DFT results

orthorhombic CsMnUS₃ (Cmcm)
functional: r²SCAN+rVV10
magnetic polarization J: 0.14 T
P(EF): -100 %

rhombohedral Ba₂EuV₂O₈ (R3̄m)
functional: r2SCAN
magnetic polarization J: 0.41 T

Na2RhH2F8 (C2/m)
functional: r2SCAN
magnetic polarization J: 0.080 T

trigonal FeTiRuO₆ (P3̄1c)
functional: r²SCAN+U
magnetic polarization J: 0.25 T